Computed values

orthorhombic GaCuO$_2$ (Pna2$_1$, orthorhombic)
functional: DFT (PBEsol)
conventional cell volume (Z = 4): 186.6 Å³
volume per atom: 11.66 Å³

hexagonal Cu$_3$Au$_2$Y$_3$ (P$\bar{6}$2m, hexagonal)
functional: SG4
conventional cell volume (Z = 1): 159.0 Å³

tetragonal TiSi$_4$C$_5$ (I$\bar{4}$, tetragonal)
functional: GFN1-xTB (tight binding)
conventional cell volume: 226.7 Å³
number of atoms in the cell: 20

Sr4MgTe5 (I4/mmm)
functional: DFT (PBEsol)
conventional cell volume: 687.3 Å³
number of formula units Z: 2

Na2Al2Ti2O7 (P1)
functional: r2SCAN+U
conventional cell volume (Z = 1): 150.2 Å³
volume per atom: 11.55 Å³

orthorhombic AlLa$_2$Si (Pmc2$_1$, orthorhombic)
functional: DFT (r2SCAN)
conventional cell volume (8 atoms): 220.7 Å³
volume per atom: 27.59 Å³

orthorhombic Mo$_{15}$Ti (Cmmm, orthorhombic)
functional: DFT (r2SCAN)
conventional cell volume (32 atoms): 499.8 Å³
volume per atom: 15.62 Å³

tetragonal ordered FeIrMnAl$_{0.5}$Ga$_{0.5}$ (P$\bar{4}$m2, tetragonal)
functional: hybrid DFT (HSE06)
remark: doubtful
conventional cell volume (8 atoms): 113.6 Å³

Fe3Si (Fm-3m)
functional: r2SCAN+D3
conventional cell volume (16 atoms): 175.0 Å³
volume per atom: 10.94 Å³

K2SiP2 (Ibam)
functional: hybrid DFT (HSE06)
conventional cell volume (20 atoms): 545.6 Å³
volume per atom: 27.28 Å³

orthorhombic Zn$_2$I$_3$Cl (P222$_1$, orthorhombic)
functional: r2SCAN+rVV10
conventional cell volume: 402.6 Å³
number of formula units Z: 2

orthorhombic TiLi$_2$O$_3$ (Cmc2$_1$, orthorhombic)
functional: DFT (r2SCAN)
conventional cell volume (24 atoms): 264.5 Å³

orthorhombic AlB$_3$P$_4$ (Imm2, orthorhombic)
functional: GFN1-xTB (tight binding)
conventional cell volume: 273.5 Å³
number of atoms in the cell: 16

HfZr2S6 (P-3m1)
functional: DFT (PBEsol)
conventional cell volume (9 atoms): 165.1 Å³
volume per atom: 18.35 Å³

Bi8NiAl7(BO3)16 (C2)
functional: DFT (r2SCAN)
conventional cell volume: 2155 Å³
number of atoms in the cell: 160
volume per atom: 13.47 Å³

Ba2CuBr6 (I4/mmm)
functional: DFT (r2SCAN)
conventional cell volume (Z = 2): 539.9 Å³
volume per atom: 30.00 Å³